triclinic Au₂SCl₂ (space group P1̄) was studied in r2SCAN+rVV10, where its conduction-band effective mass equals 0.65 m₀. Within r2SCAN, tetragonal BaSr₂Au₄ (space group I4̄2d) is found to have an absorption cross section per particle volume (C_abs/V) for a small sphere immersed in water, 400 to 700 nm of 22 μm²/μm³ and an absorption cross section per particle volume (C_abs/V) for a small sphere immersed in water, 700 to 1350 nm of 13 μm²/μm³. rock-salt InAs was studied in r2SCAN, where its ΔHf equals -0.1 eV atom⁻¹. In the lab, InAs (F-43m) shows a formation enthalpy of -58.6 kJ/mol (298 K). Within r2SCAN+U, a random alloy of Co₀.₂₅Mg₀.₇₅F₂ (space group P4₂/mnm) is found to have an avg. NN spacing (Co–F) of 2.04 Å and an avg. NN spacing (Mg–F) of 1.99 Å. Within r2SCAN, orthorhombic YCuGa₂ (space group Cmcm) is found to have an average volume per atom of 18 Å3/atom. MoSi2-type Hf₂Cu was studied in r2SCAN, where its Vzz(Hf) equals -1.06 ×10²¹ V/m², its Hf-site field-gradient asymmetry parameter equals 0.00, its unsigned quadrupole coupling constant (QCC) of Hf equals 86.3 MHz, its maximum hafnium nuclear quadrupole resonance (NQR) frequency equals 18.5 MHz, its Vzz(Cu) equals -4.03 ×10²¹ V/m² and its Cu-site field-gradient asymmetry parameter equals 0.00. Within SevenNet-l3i5 (machine-learned potential), monoclinic Al₂Ga₂STe₅ (space group Cm) is found to have a ΔHf of -0.5 eV atom⁻¹. tetragonal ZrTi₂W (space group P4/mmm) was studied in HSE06, where its electronic density of states near the Fermi level (within about 0.2 eV) equals 1.202 states/eV per atom and its ⟨vF⟩ equals 3.558 10⁵ m/s. NiCo(TeO3)2 (space group C2) was studied in HSE06, where its calculated band gap equals 3.7 eV. Within r2SCAN+rVV10, orthorhombic USe₂Br (space group Cmcm) is found to have a density of states at the Fermi level of 0.36 per eV per atom. Within PET-MAD-S 1.6 (machine-learned potential), monoclinic K₄Au₄SnSi (space group C2) is found to have a ΔHf of -0.3 eV atom⁻¹. Within r2SCAN+U shifted to the HSE06 gap, trigonal KPbCeCl₆ (space group P3̄1c) is found to have an E_onset (direct absorption, α = 1/μm) of 6.32 eV, a calculated absorption threshold measured from the band-gap energy of 1.46 eV, an E_onset (direct absorption, α = 10/μm) of 7.88 eV, an absorption coefficient at 589 nm from direct transitions of 0.00 per μm and an ideal solar cell efficiency η (thickness L = 0.5 μm, direct absorption) of 0.0 %. GaAlP2 (space group P-4m2) was studied in r2SCAN with spin–orbit coupling, where its S_undoped(900 K) with DOS scattering equals -352 uV/K. rhombohedral Ca₂AgN (space group R3m) was studied in r2SCAN, where its Vzz(Ag) equals 9.85 ×10²¹ V/m², its Ag-site field-gradient asymmetry parameter equals 0.00, its Vzz(N) equals 1.87 ×10²¹ V/m², its N-site field-gradient asymmetry parameter equals 0.00, its unsigned quadrupole coupling constant (QCC) of N equals 0.924 MHz and its maximum nitrogen nuclear quadrupole resonance (NQR) frequency equals 0.693 MHz. Within r2SCAN+U, cubic VMoF₆ (space group Fm3̄m) is found to have an energy above hull (E_hull) of 27 meV atom⁻¹ and a crystallographic density Dx of 3.41 g/cm3. tetragonal Sc₂Co₅ZnB₂ (space group P4/mbm) was studied in r2SCAN, where its ρλ product along the least favorable axis equals 39.1 ×10⁻¹⁶ Ω m² and its spin polarization of the current equals 4 %.